Computed values

SrSnV₂O₈ (P3̄m1), -4.5% biaxial strain parallel to (112̄0), zero out-of-plane strain by r²SCAN+D3(BJ)-ATM => ⟨ε_∞⟩ 3.563, mean long-wavelength refractive index 1.888
BaS₃ (Aea2) by DFT-PBEsol (remark: doubtful) => ⟨ε_∞⟩ 5.416, mean long-wavelength refractive index 2.327
ordered CaGaAlSe₃.₅S₀.₅ (Pm) by DFT-r2SCAN => ⟨ε_∞⟩ 5.318, mean long-wavelength refractive index 2.306
MgZnTiSnO6 (R3) by DFT-r2SCAN => ⟨ε_∞⟩ 4.400, mean long-wavelength refractive index 2.098, Δn (n_e − n_o) -0.187
ordered Cs₁.₅K₀.₅AuAs₀.₅P₀.₅ (Pm) by DFT-PBEsol (remark: doubtful) => ⟨ε_∞⟩ 7.479, mean long-wavelength refractive index 2.735
ordered TiRhAs₀.₅P₀.₅ (P4̄m2) by HLE16 (remark: doubtful) => ⟨ε_∞⟩ 20.31, mean long-wavelength refractive index 4.506
ordered K₀.₅Na₀.₅ZrO₃ (Cm) by r²SCAN+D3(BJ) => ⟨ε_∞⟩ 3.568, mean long-wavelength refractive index 1.889
Mg2Nb2S7 (C2/m) by DFT-PBEsol (remark: doubtful) => ⟨ε_∞⟩ 11.08, mean long-wavelength refractive index 3.329
In₅AlP₆ (P4̄m2) by DFT-PBEsol (remark: doubtful) => ⟨ε_∞⟩ 10.69, average lattice thermal conductivity at 300 K 28.57 W/m-K, phonon thermal conductivity perpendicular to the c-axis at 300 K 32.38 W/m-K, c-axis κ_lat at 300 K 20.96 W/m-K, mean phonon thermal conductivity κ_ph at 300 K, excluding phonon-isotope scattering 28.69 W/m-K, mean long-wavelength refractive index 3.270
BaSrScNbO₆ (Cm) by DFT-r2SCAN => ⟨ε_∞⟩ 4.633, mean long-wavelength refractive index 2.152
YSc₂InN₄ (Pmm2) by DFT-PBEsol (remark: doubtful) => ⟨ε_∞⟩ 10.80, mean long-wavelength refractive index 3.286
Mg2Zn2SeS3 (C2) by r²SCAN+D3(BJ)-ATM => ⟨ε_∞⟩ 4.681, mean long-wavelength refractive index 2.164
CaRhO₆I (P312) by DFT (LDA) => ⟨ε_∞⟩ 5.449, mean long-wavelength refractive index 2.334, Δn (n_e − n_o) -0.675
Pb₄CdTeSe₄ (I4/m) by DFT-PBEsol (remark: doubtful) => ⟨ε_∞⟩ 21.79, mean long-wavelength refractive index 4.668
InGa₃Al₂N₆ (P3m1) by DFT-PBEsol (remark: doubtful) => ⟨ε_∞⟩ 5.903, average lattice thermal conductivity at 300 K 78.08 W/m-K, phonon thermal conductivity perpendicular to the c-axis at 300 K 100.4 W/m-K, c-axis κ_lat at 300 K 33.45 W/m-K, mean phonon thermal conductivity κ_ph at 300 K, excluding phonon-isotope scattering 81.97 W/m-K, mean long-wavelength refractive index 2.430
Zr₂Pt₂GaP (I4̄2d) by DFT-PBEsol (remark: doubtful) => ⟨ε_∞⟩ 17.98, average lattice thermal conductivity at 300 K 7.504 W/m-K, phonon thermal conductivity perpendicular to the c-axis at 300 K 7.726 W/m-K, c-axis κ_lat at 300 K 7.060 W/m-K, mean phonon thermal conductivity κ_ph at 300 K, excluding phonon-isotope scattering 7.605 W/m-K, mean long-wavelength refractive index 4.241
Mg₆SeS₅ (P6̄2m) by DFT-PBEsol => ⟨ε_∞⟩ 5.755, mean long-wavelength refractive index 2.399, Δn (n_e − n_o) 0.007
Na₂LiBrI₂ (Cmcm) by DFT-r2SCAN => ⟨ε_∞⟩ 3.187, mean long-wavelength refractive index 1.785
ordered Cs₂PtSTe₀.₅Se₀.₅ (Cm), 2 GPa by r²SCAN+D3(BJ)-ATM => ⟨ε_∞⟩ 5.764, mean long-wavelength refractive index 2.401
FrNaTe (P4/nmm) by DFT-PBEsol => ⟨ε_∞⟩ 4.793, mean long-wavelength refractive index 2.189, Δn (n_e − n_o) -0.026
CaGaAlSe₄ (Cmcm) by DFT-r2SCAN => ⟨ε_∞⟩ 5.399, mean long-wavelength refractive index 2.324